Computed values

Sn₂Pb₂SeTe₂S (Pm, monoclinic) | GGA-PBEsol | average distance from Te to its 6 nearest neighbors: 3.149 angstrom | average distance from S to its 6 nearest neighbors: 3.013 angstrom
Ga₆S₆TeSe₂ (C2/m, monoclinic) | rev-vdW-DF2 | average distance from Te to its 6 nearest neighbors: 2.868 angstrom | average distance from Se to its 6 nearest neighbors: 2.824 angstrom